1. Fe13Ge2 in P-1: r²SCAN+rVV10 cell volume V 177.2 Å³, number of formula units Z 1, volume per atom 11.81 Å³
2. ordered In0.5Al0.5Te in R-3m, rhombohedral: PET-OMAD-S (machine-learned potential) unit-cell volume (hexagonal axes) 322.4 Å³, number of atoms in the cell 12
3. TiTaMo2 intermetallic in F-43m, cubic: TPSS unit cell volume 258.3 Å³, number of atoms in the cell 16, volume per atom 16.14 Å³
4. zirconium tantalum nitride Zr4Ta3N7 in C2/m, monoclinic: PET-MAD-S 1.6 (machine-learned potential) cell volume (Z = 2) 322.0 Å³
5. ordered Mg0.2Cd0.4Zn0.4O in C2/m, monoclinic: MACE-MPA-0 (machine-learned potential) unit cell volume 230.3 Å³, number of atoms in the cell 20, volume per atom 11.51 Å³
6. Zr3Se5Te in R3, rhombohedral: r²SCAN+D3(BJ) cell volume V (hexagonal axes, 27 atoms) 719.3 Å³
7. ordered Sn1.5Ge1.5Pb in R3m, rhombohedral: DFT (LDA) unit-cell volume (hexagonal axes, 24 atoms) 712.9 Å³
8. Al6InN5As2 in Imm2, orthorhombic: DFT-PBEsol unit cell volume (28 atoms) 386.8 Å³, volume per atom 13.82 Å³